formula & space group & method & remark & result \\
\hline
EuCu5 & P6/mmm & r²SCAN & - & elastic constant C11 148 GPa; elastic constant C12 69.9 GPa; elastic constant C13 76.4 GPa; elastic constant C33 186 GPa; elastic constant C44 40.7 GPa \\
Ti2Ga & Cmcm & r²SCAN & - & elastic constant C44 54.2 GPa; elastic constant C55 81.4 GPa; elastic constant C66 67.0 GPa \\
V₂ZrSrO₈ & C2/m, No. 12 & r²SCAN & - & elastic constant C46 -7.1 GPa \\
Ni₃CaBaGe₂ & Pmma, No. 51 & r²SCAN & - & elastic constant C44 33.0 GPa; elastic constant C55 61.6 GPa; elastic constant C66 42.2 GPa \\
Ni₃ZnO₇ & R-3, No. 148 & r²SCAN+U & - & elastic constant C11 344 GPa; elastic constant C12 102 GPa; elastic constant C13 64.2 GPa; elastic constant C33 119 GPa; elastic constant C44 15.6 GPa; elastic constant C14 -1.5 GPa \\
Mn₄Nb₂Si₅ & Ibam, No. 72 & r²SCAN & - & elastic constant C11 333 GPa; elastic constant C12 91.4 GPa; elastic constant C13 51.0 GPa; elastic constant C22 335 GPa; elastic constant C23 68.4 GPa; elastic constant C33 311 GPa \\
C₁₆H₁₃ClOS & Cc, No. 9 & r²SCAN+rVV10 & - & elastic constant C11 35.5 GPa; elastic constant C12 4.2 GPa; elastic constant C13 7.4 GPa; elastic constant C22 16.1 GPa; elastic constant C23 9.5 GPa; elastic constant C33 19.4 GPa \\
Y4SiAs2Se & I-4m2 & r²SCAN & - & elastic constant C11 185 GPa; elastic constant C12 24.6 GPa; elastic constant C13 25.4 GPa; elastic constant C33 184 GPa; elastic constant C44 41.8 GPa; elastic constant C66 38.0 GPa \\
In₂YLaSe₄ & P2/m, No. 10 & r²SCAN+rVV10 & - & elastic constant C44 25.0 GPa; elastic constant C55 24.5 GPa; elastic constant C66 25.2 GPa; elastic constant C15 -9.6 GPa; elastic constant C25 10.3 GPa; elastic constant C35 0.0 GPa \\
Al₂RuFe & P2/m, No. 10 & r²SCAN & - & elastic constant C11 308 GPa; elastic constant C12 127 GPa; elastic constant C13 89.3 GPa; elastic constant C22 286 GPa; elastic constant C23 87.2 GPa; elastic constant C33 275 GPa \\
IrNiSrBa & R3m, No. 160 & r²SCAN+rVV10 & - & elastic constant C11 89.8 GPa; elastic constant C12 38.0 GPa; elastic constant C13 5.7 GPa; elastic constant C33 25.1 GPa; elastic constant C44 1.4 GPa; elastic constant C14 0.7 GPa \\
YPtSn & Pnma & r²SCAN & - & elastic constant C44 55.4 GPa; elastic constant C55 46.1 GPa; elastic constant C66 42.6 GPa \\
CuInTiTe3 & Cmcm & r²SCAN+rVV10 & - & elastic constant C11 85.9 GPa; elastic constant C12 27.6 GPa; elastic constant C13 17.1 GPa; elastic constant C22 49.0 GPa; elastic constant C23 17.6 GPa; elastic constant C33 94.3 GPa \\
RuNiSc & Imma, No. 74 & r²SCAN & - & elastic constant C44 79.3 GPa; elastic constant C55 93.8 GPa; elastic constant C66 50.9 GPa \\
In₃RbS₅ & P2/m, No. 10 & r²SCAN+rVV10 & - & elastic constant C46 6.4 GPa \\
Ti₂ZrTe₄ & C2/m, No. 12 & r²SCAN+rVV10 & - & elastic constant C11 107 GPa; elastic constant C12 31.8 GPa; elastic constant C13 27.0 GPa; elastic constant C22 90.8 GPa; elastic constant C23 32.0 GPa; elastic constant C33 125 GPa \\
Co₄Pr₂Ba₂O₁₁ & P2/m, No. 10 & r²SCAN+U & - & elastic constant C44 93.0 GPa; elastic constant C55 68.8 GPa; elastic constant C66 76.1 GPa; elastic constant C15 -1.3 GPa; elastic constant C25 -0.5 GPa; elastic constant C35 0.1 GPa \\
IrRuHfMg & F-43m, No. 216 & r²SCAN & - & elastic constant C11 304 GPa; elastic constant C12 128 GPa; elastic constant C44 88.3 GPa \\
La2SnSi2 & Cmmm & r²SCAN & elastically unstable & elastic constant C44 29.3 GPa; elastic constant C55 62.0 GPa; elastic constant C66 -1.6 GPa \\
Sn₇Ti₃O₂₀ & Cmmm, No. 65 & r²SCAN & - & elastic constant C44 103 GPa; elastic constant C55 108 GPa; elastic constant C66 43.3 GPa \\
K3Nb(O2)4 & I-42m & r²SCAN & - & elastic constant C11 89.1 GPa; elastic constant C12 28.6 GPa; elastic constant C13 16.9 GPa; elastic constant C33 54.3 GPa; elastic constant C44 12.7 GPa; elastic constant C66 16.9 GPa \\
DySI & Pmmn, No. 59 & r²SCAN+rVV10 & - & elastic constant C44 9.2 GPa; elastic constant C55 12.9 GPa; elastic constant C66 22.2 GPa \\
InPd₂Sr & R-3m, No. 166 & r²SCAN & - & elastic constant C11 126 GPa; elastic constant C12 59.7 GPa; elastic constant C13 24.1 GPa; elastic constant C33 63.0 GPa; elastic constant C44 16.6 GPa; elastic constant C14 0.5 GPa \\
Sr3Co2RhO9 & C2 & r²SCAN+U & - & elastic constant C46 -28.3 GPa \\
C30H32N6NiO4P2S4 & P-1 & r²SCAN+rVV10 & - & elastic constant C45 0.4 GPa; elastic constant C46 0.6 GPa; elastic constant C56 0.3 GPa \\
ZnSr₂Ba & I4/mmm, No. 139 & r²SCAN & - & elastic constant C11 27.6 GPa; elastic constant C12 10.9 GPa; elastic constant C13 8.5 GPa; elastic constant C33 26.9 GPa; elastic constant C44 9.6 GPa; elastic constant C66 16.1 GPa \\
BaHo4Si5O17 & P21/m & r²SCAN & - & elastic constant C11 198 GPa; elastic constant C12 89.0 GPa; elastic constant C13 93.2 GPa; elastic constant C22 164 GPa; elastic constant C23 74.9 GPa; elastic constant C33 256 GPa \\
Pt₃La & R-3m, No. 166 & r²SCAN & - & elastic constant C11 263 GPa; elastic constant C12 140 GPa; elastic constant C13 119 GPa; elastic constant C33 259 GPa; elastic constant C44 46.6 GPa; elastic constant C14 7.8 GPa \\
SnAg₂Te₃ & Cmc2₁, No. 36 & r²SCAN+rVV10 & - & elastic constant C44 8.9 GPa; elastic constant C55 10.6 GPa; elastic constant C66 11.3 GPa \\
Rh₂CoMg & P4/mmm, No. 123 & r²SCAN & - & elastic constant C11 250 GPa; elastic constant C12 131 GPa; elastic constant C13 115 GPa; elastic constant C33 217 GPa; elastic constant C44 103 GPa; elastic constant C66 104 GPa \\
Pt₅La₇ & C2/m, No. 12 & r²SCAN & - & elastic constant C11 88.5 GPa; elastic constant C12 51.5 GPa; elastic constant C13 42.9 GPa; elastic constant C22 92.3 GPa; elastic constant C23 38.9 GPa; elastic constant C33 78.8 GPa \\
SnZn₂Pt₉ & P4/mmm, No. 123 & r²SCAN & - & elastic constant C11 303 GPa; elastic constant C12 199 GPa; elastic constant C13 193 GPa; elastic constant C33 295 GPa; elastic constant C44 88.6 GPa; elastic constant C66 99.7 GPa \\